monoclinic Gd₂WO₆ (C2/c, no. 15) (ion: H, by: interstitial, directions: 1) was studied in r2SCAN (on a learned potential's structures, which DFT didn't relax again where its forces were small, with any size correction from that potential's own relaxations), where its interstitial H migration barrier along the lowest-energy path equals 0.356 eV.